{"compound": "Y₅Mg₁₃Cu₅", "space_group": "Cmcm", "method": "DFT-r2SCAN", "C11 [GPa]": 65.5, "C12 [GPa]": 53.1, "C13 [GPa]": 47.0, "C22 [GPa]": 73.5, "C23 [GPa]": 27.4, "C33 [GPa]": 83.1}
{"compound": "Sr2NiZn3Ga4", "space_group": "P-4m2", "method": "DFT-r2SCAN", "spectral width of the hyperbolic regime [eV]": 0.00, "interband ε2 averaged over 800–2500 nm": 33}
{"compound": "monolayer arsenene on TiTe2", "method": "r2SCAN+rVV10", "unrelaxed separation energy per unit area [J/m^2]": 0.238, "interfacial separation d_int [Å]": 3.60, "contact work function [eV]": 5.029, "sheet-induced vacuum level shift [eV]": -0.149}
{"compound": "CeCuBr₆", "space_group": "C2/m", "method": "r2SCAN+rVV10", "spacing between the uppermost valence band and the next one of like spin [eV]": 0.01}
{"compound": "ZrNb3C4", "space_group": "R-3m", "system": "(01-18) surface, ending in ZrNb3C4 over ZrNb3C4", "method": "DFT-r2SCAN", "vertical relaxation of surface carbon (negative towards the centre of the slab) [Å]": 0.02, "vertical relaxation of surface niobium (negative towards the centre of the slab) [Å]": -0.16, "vertical relaxation of surface zirconium (negative towards the centre of the slab) [Å]": 0.00}
{"compound": "In₃HfI₇", "space_group": "Cm", "method": "r2SCAN+rVV10", "mean In Bader volume [Å3]": 32.1, "mean Hf Bader volume [Å3]": 14.2, "mean I Bader volume [Å3]": 48.2}
{"compound": "Pb₂SeTe", "space_group": "P3̄m1", "method": "DFT-PBEsol", "E_form [eV atom⁻¹]": -0.30}
{"compound": "CaSnSe3", "space_group": "R-3", "method": "r2SCAN+rVV10", "C15 [GPa]": 7.5}
{"compound": "HgZnTe₂", "space_group": "Pmn2₁", "method": "r2SCAN+rVV10", "shear elastic modulus [GPa]": 18.3, "Young's modulus [GPa]": 48.6, "Poisson's ratio σ": 0.33, "volumetric mass density [g cm⁻³]": 6.94, "bulk modulus −V(∂P/∂V) [GPa]": 47.0, "universal anisotropy index A^U": 0.95}
{"compound": "FeCo₂Ge₂", "space_group": "Pmma", "method": "DFT-r2SCAN", "electronic density of states near the Fermi level (within about 0.4 eV) [states/eV per atom]": 0.634, "spin polarisation of the electronic states near the Fermi level [%]": -35.03, "highest spin magnetic moment among all atomic sites [μB]": 2.780}
{"compound": "GdZrSb", "space_group": "I4/mmm", "method": "r2SCAN+rVV10", "density of electronic states at εF [per eV per atom]": 0.61}
{"compound": "LaAgAl", "space_group": "P6̄2m", "method": "DFT-r2SCAN", "unscreened intraband plasma energy [eV]": 2.45, "minimum unscreened plasma energy over polarizations [eV]": 2.03, "first (lowest) plasmon energy [eV]": 12.52, "−Re(ε)/Im(ε) at a wavelength of 633 nm": 0.12, "αs (opaque sample) [%]": 40, "VLT (10 nm film) [%]": 22}